formula & space group & theory & cell volume (8 atoms) [Å³] \\
\hline
SrCa3AgPd3 & Pmm2, No. 25 & r²SCAN & 187.8 \\